Computed values

At the r2SCAN level, hexagonal tungsten(VI) oxide (space group P63cm, #185) (remark: signs depend on the cell's orientation) shows a d33 coefficient for second-harmonic generation of -28.0 pm/V and a d31 coefficient for second-harmonic generation of -1.96 pm/V.

At the r2SCAN+U level, monoclinic calcium nickel indium oxide CaNiIn2O5 (space group C2/m, #12) shows a theoretical smallest valence-to-conduction band separation at the same k-point of 2.28 eV.

At the r2SCAN shifted to the HSE06 gap level, tetragonal BiAuOTe (space group P4/nmm, #129) shows a theoretical absorption edge offset above Eg of 0.38 eV, a photon energy at which the direct absorption coefficient reaches 10 μm⁻¹ of 1.26 eV, a direct optical absorption coefficient α at λ = 589 nm of 26 per μm and an ideal solar cell efficiency η (thickness L = 0.5 μm, direct absorption) of 11.9 %.

At the r2SCAN+rVV10 level, Rb2YbMgAs2 (space group P-4m2) shows a ⟨V_Bader⟩(Rb) of 31.1 Å3, a ⟨V_Bader⟩(Yb) of 18.4 Å3, a ⟨V_Bader⟩(Mg) of 8.2 Å3 and a ⟨V_Bader⟩(As) of 48.0 Å3.

At the HSE06 level, cubic ordered Mg0.25Cd0.75O (space group P-43m, #215) (+1.5% [110] uniaxial strain) (remark: without LO-TO splitting) shows a maximum zone-center phonon frequency (no LO-TO splitting) of 504 1/cm.

According to r2SCAN, orthorhombic yttrium rhodium selenide Y2RhSe (space group Cmcm, #63) has a plasma energy ħω_p of 3.61 eV, an RMS Fermi velocity of 4.31 ×10⁵ m/s, a ρ0 × λ of 17.8 ×10⁻¹⁶ Ω m², an ωp,min of 1.70 eV, a highest plasma frequency ωp in any direction of 4.35 eV and a ρλ product along the best axis of 12.7 ×10⁻¹⁶ Ω m².

According to r2SCAN+rVV10, glassy As27Ge22Te51 (remark: a learned potential made the glass; its conductivities tend to be high) has a Cahill-Pohl lower limit to the thermal conductivity at room temperature of 0.28 W m⁻¹ K⁻¹, a high-temperature k_min from the Cahill model of 0.28 W m⁻¹ K⁻¹, a compressional wave velocity of 2.40 km/s and a transverse elastic wave velocity of 1.32 km/s.

According to HSE06, orthorhombic ScNi2SiH (space group Cmcm, #63) has a theoretical energy band gap of 0.00 eV.

At the EAM (force field) level, tetragonal Ag3Ni intermetallic (space group P4/mmm, #123) shows a K0 of 111 GPa.

According to r2SCAN, Re2GeSi (space group P-6m2) has an atomic volume of 14.7 Å3/atom.

At the r2SCAN level, rhombohedral zirconium niobium carbide ZrNbC2 (space group R-3m, #166) shows a theoretical energy band gap of 0.00 eV.

At the r2SCAN level, orthorhombic Mg6Au5Zn intermetallic (space group Immm, #71) shows an imaginary part of the dielectric constant due to interband transitions at 3 eV of 2.6 and an imaginary part of the dielectric constant due to interband transitions at 5 eV of 3.0.

According to r2SCAN+rVV10, C28H26FeN4O18 (space group P-1) has a ⟨V_Bader⟩(N) of 13.1 Å3, a ⟨V_Bader⟩(H) of 3.8 Å3, a ⟨V_Bader⟩(Fe) of 8.3 Å3, a ⟨V_Bader⟩(C) of 8.2 Å3 and a ⟨V_Bader⟩(O) of 16.1 Å3.

At the r2SCAN+D3(BJ)-ATM level, rhombohedral cesium thallium oxide CsTlO2 (space group R-3m, #166) (-2.25% biaxial strain parallel to (0001)) shows a lowest zone-center optical phonon frequency (negative if imaginary) of 53.25 1/cm, an average high-frequency dielectric constant of 4.983 and an orientationally averaged refractive index in the long-wavelength limit of 2.232.

At the r2SCAN + SOC level, monoclinic barium tungsten nitride BaWN3 (space group C2/m, #12) (remark: The undoped crystal's own electrons and holes change the coefficient by 10 μV/K or more up to 10¹⁸ per cm³ at 900 K, and the second set's often at heavier doping and lower temperature too. Those values hang on the gap, and on giving electrons and holes the same relaxation time. r2SCAN usually makes a gap too narrow. HSE06 gives these bands a gap of 2.02 eV) shows a 900 K intrinsic carrier concentration of 1.9e+17 per cm³.

At the r2SCAN level, triclinic bismuth indium tantalum oxide BiInTa2O8 (space group P-1, #2) shows an electron effective mass along an axis tilted 8 degrees from [1−1−1] of 1.2 mₑ, an electron effective mass along an axis tilted 14 degrees from [101] of 3.3 mₑ and an electron effective mass along an axis tilted 21 degrees from [11−1] of 3.6 mₑ.